Simulation summary

| Compound | Symmetry | System | Theory | Frequency below which heat is carried in 100 nm grains (50%) [cm-1] | Frequency below which heat is carried in 100 nm grains (90%) [cm-1] |
|---|---|---|---|---|---|
| ZnGeSe₂ | #156 | for T = 300 K | r2SCAN+rVV10 | 53 | 95 |